| compound | symmetry | functional | Re(ε) at 633 nm | ε_2 at 633 nm |
|---|---|---|---|---|
| tetragonal LaPd2SnP | P4/nmm, tetragonal | DFT (r2SCAN) | 3.5 | 14 |